Calculated properties

Compound, Space group, Functional, Result
orthorhombic scandium bismuth selenide Sc3Bi2Se, Immm, HSE06 hybrid DFT, volume of the unit cell 295.6 Å³; number of atoms in the cell 12
Cs2AgVS4, Fddd, DFT (PBE), volume of the unit cell (64 atoms) 2097 Å³
orthorhombic InGaAs2O8, Immm, HISS, volume of the unit cell 240.4 Å³; number of formula units Z 2
K2SnHfSe4, P-1, r2SCAN meta-GGA, volume of the unit cell 442.7 Å³; number of formula units Z 2
orthorhombic Ti2CuAl2 intermetallic, Fmm2, PET-OMat-S (machine-learned potential), volume of the unit cell (Z = 4) 304.3 Å³
orthorhombic copper molybdenum oxide Cu2MoO4, Fddd, r2SCANh, volume of the unit cell 823.2 Å³; number of formula units Z 8
hexagonal SrPd2In intermetallic, P63/mmc, r2SCAN meta-GGA, volume of the unit cell 189.7 Å³; number of formula units Z 2
spinel Zr3N4, -, SCAN, volume of the unit cell 761.5 Å³; number of atoms in the cell 56
monoclinic MgSbTe2Br, C2/m, mBEEF, volume of the unit cell 654.4 Å³; number of atoms in the cell 20; volume per atom 32.72 Å³
trigonal Rb2Sn2Ge2O7, P-3m1, r2SCAN meta-GGA, volume of the unit cell 233.9 Å³; number of atoms in the cell 13
Lu2Te, R-3m, r2SCAN+rVV10, "volume of the unit cell (hexagonal axes, Z = 3) 259.9 Å³"
cubic hafnium gallium oxide Hf4GaO8, F-43m, HSE03, volume of the unit cell 785.3 Å³; number of formula units Z 4
trigonal magnesium mercury zinc sulfide Mg2Hg3Zn3S8, P3m1, DFT (PBE), volume of the unit cell 373.9 Å³; number of formula units Z 1
rhombohedral RbZn2BO3Br2, R32, DFT (PBEsol), volume of the unit cell (hexagonal axes) 623.9 Å³; number of formula units Z 3
tetragonal potassium platinum nickel hydride K4PtNiH4, P4/mmm, MACE-MPA-0+D3(BJ) (machine-learned potential), volume of the unit cell (10 atoms) 196.1 Å³
tetragonal Na6Cr2O8BrCl, P4mm, DFT-LDA, volume of the unit cell (18 atoms) 272.1 Å³
trigonal Ta2Ni9Zn intermetallic, P-3m1, DFT (PBEsol), volume of the unit cell (12 atoms) 138.7 Å³
orthorhombic Sr4Hg3Ga intermetallic, Pmm2, PET-MAD-S 1.6 (machine-learned potential), volume of the unit cell (8 atoms) 264.0 Å³
hexagonal nickel manganese sulfide Ni2MnS3, P63/mmc, r2SCAN meta-GGA, volume of the unit cell (Z = 2) 179.2 Å³
orthorhombic Ba2AuCu intermetallic, Amm2, DFT (PBEsol), volume of the unit cell (Z = 2) 251.1 Å³
tetragonal CsRbK2Sr4Bi4, I4mm, WC, volume of the unit cell (24 atoms) 1111 Å³
KSc(SO4)2, C2, PBE0, volume of the unit cell 330.5 Å³; number of formula units Z 2
monoclinic Sn2GeC5, Pm, HISS, volume of the unit cell 123.7 Å³; number of formula units Z 1
orthorhombic Pd5AuCu4 intermetallic, Amm2, r2SCAN+D3(BJ), volume of the unit cell 271.0 Å³; number of atoms in the cell 20